Computed values

According to r2SCAN+U+rVV10, CoF6Hf (C2/m) has a sizes of spin moments (with spin-orbit coupling, Co) of 2.63 μB.
At the r²SCAN level, Au2NiSr6 (R-3) shows a sizes of spin moments (with spin-orbit coupling, Ni) of 0.18 μB and a net spin moment (with spin-orbit coupling) of 0.10 μB per formula unit.
At the r2SCAN+rVV10 level, Cl7Cu2Sn2 (C2/m) shows a sizes of spin moments (with spin-orbit coupling, Cu) of 0.32 μB.
At the r2SCAN+rVV10 level, RbAuPuTe3 (Cmcm) shows a sizes of spin moments (with spin-orbit coupling, Pu) of 4.36 μB.
According to r²SCAN, Hf2Pt9V (P4/mmm) has a sizes of spin moments (with spin-orbit coupling, V) of 1.74 μB and a net spin moment (with spin-orbit coupling) of 1.63 μB per formula unit.
At the r²SCAN level, Eu5O12Re2 (C2/m) shows a sizes of spin moments (with spin-orbit coupling, Eu) of 6.14 μB, a sizes of spin moments (with spin-orbit coupling, Re) of 0.28 μB and a net spin moment (with spin-orbit coupling) of 32.81 μB per formula unit.
At the r2SCAN+rVV10 level, Cl8Li2NaPu (P-1) shows a sizes of spin moments (with spin-orbit coupling, Pu) of 2.98 μB and a net spin moment (with spin-orbit coupling) of 2.86 μB per formula unit.
According to r2SCAN+U, CoGeIrO6 (P-31c) has a sizes of spin moments (with spin-orbit coupling, Co) of 2.61 μB, a sizes of spin moments (with spin-orbit coupling, Ir) of 0.87 μB and a sizes of spin moments (with spin-orbit coupling, O) of 0.13 μB.
At the r²SCAN level, Ce3NiPb2Pt2Sn (Amm2) shows a sizes of spin moments (with spin-orbit coupling, Ce) of 0.93 μB and a net spin moment (with spin-orbit coupling) of 3.10 μB per formula unit.
According to r2SCAN+U, Cl6HPuRb2 (P-1) has a sizes of spin moments (with spin-orbit coupling, Pu) of 4.55 μB and a net spin moment (with spin-orbit coupling) of 4.85 μB per formula unit.
According to r²SCAN, Cr2S2Sb (P21/m) has a sizes of spin moments (with spin-orbit coupling, Cr) of 2.59 μB.
According to r2SCAN+U, F6Tl3V (R-3m) has a sizes of spin moments (with spin-orbit coupling, V) of 1.54 μB and a net spin moment (with spin-orbit coupling) of 2.00 μB per formula unit.
At the r2SCAN+rVV10 level, Mn2Na2PaTe6 (C2/m) shows a sizes of spin moments (with spin-orbit coupling, Mn) of 4.27 μB, a sizes of spin moments (with spin-orbit coupling, Pa) of 0.28 μB and a net spin moment (with spin-orbit coupling) of 9.00 μB per formula unit.
According to r2SCAN+U, Na2NpO6V (C2/m) has a sizes of spin moments (with spin-orbit coupling, Np) of 0.92 μB and a sizes of spin moments (with spin-orbit coupling, V) of 0.76 μB.
At the r²SCAN level, Li2O6PuSc (R3) shows a sizes of spin moments (with spin-orbit coupling, Pu) of 1.08 μB.
According to r2SCAN+rVV10, CsSe5TiU (Pmma) has a sizes of spin moments (with spin-orbit coupling, U) of 1.75 μB, a sizes of spin moments (with spin-orbit coupling, Ti) of 0.11 μB and a net spin moment (with spin-orbit coupling) of 1.85 μB per formula unit.